{"compound": "Pt3TeO2Se3", "space_group": "Cm", "method": "rVV10", "volume of the unit cell [Å³]": 355.0, "number of formula units Z": 2}
{"compound": "PbSn4GeSi2", "space_group": "Cm, #8", "method": "r2SCAN meta-GGA", "volume of the conventional unit cell (16 atoms) [Å³]": 479.2, "volume per atom [Å³]": 29.95}
{"compound": "rock-salt rubidium chloride", "space_group": "Fm-3m, #225", "method": "DFT (PBE)", "unit cell volume [Å³]": 300.3, "number of formula units Z": 4, "volume per atom [Å³]": 37.54}
{"compound": "LaSbSe", "space_group": "Pnma", "method": "r2SCAN meta-GGA", "unit cell volume (12 atoms) [Å³]": 340.3}
{"compound": "Sn2GeSe6", "space_group": "C2/m, #12", "method": "PET-OMat-S+D3(BJ) (machine-learned potential)", "volume of the unit cell (Z = 2) [Å³]": 436.8}
{"compound": "Pt7Cu6AgCa2O24", "space_group": "P-1, #2", "method": "r²SCAN+U", "cell volume V (Z = 1) [Å³]": 422.8, "volume per atom [Å³]": 10.57}
{"compound": "IrBiBa2O6", "space_group": "Fm-3m, #225", "method": "r2SCAN meta-GGA", "unit cell volume [Å³]": 613.6, "number of atoms in the cell": 40}
{"compound": "FeIn2AlO6", "space_group": "P-6m2", "method": "r²SCAN+U", "conventional cell volume [Å³]": 113.5, "number of atoms in the cell": 10, "volume per atom [Å³]": 11.35}
{"compound": "Ga3P2Sb", "space_group": "I-4m2", "method": "PET-OMAD-S (machine-learned potential)", "cell volume V [Å³]": 271.7, "number of formula units Z": 2}
{"compound": "SnPdNb", "space_group": "P6_3/mmc, #194", "method": "r2SCAN meta-GGA", "unit cell volume (Z = 2) [Å³]": 107.3}
{"compound": "MnCoBa2O6", "space_group": "C2/m, #12", "method": "r²SCAN+U", "cell volume [Å³]": 270.8, "number of atoms in the cell": 20, "volume per atom [Å³]": 13.54}
{"compound": "Sc2S", "space_group": "P6_3mc, #186", "method": "HSE06 hybrid DFT", "volume of the conventional unit cell [Å³]": 123.1, "number of atoms in the cell": 6}
{"compound": "In2CuSnAu2", "space_group": "P-4m2, #115", "method": "r2SCAN meta-GGA", "cell volume V (Z = 1) [Å³]": 132.3, "volume per atom [Å³]": 22.06}
{"compound": "Ag2Hg2SiSe3S2", "space_group": "C2", "method": "r2SCAN meta-GGA", "volume of the unit cell (Z = 4) [Å³]": 994.8}
{"compound": "SnGa2Sr3Si", "space_group": "Imm2, #44", "method": "r²SCAN+SOC", "unit cell volume [Å³]": 405.2, "number of atoms in the cell": 14}
{"compound": "CaSbI", "space_group": "Fmmm, #69", "method": "PET-MAD-S 1.6 (machine-learned potential)", "volume of the conventional unit cell [Å³]": 792.7, "number of atoms in the cell": 24, "volume per atom [Å³]": 33.03}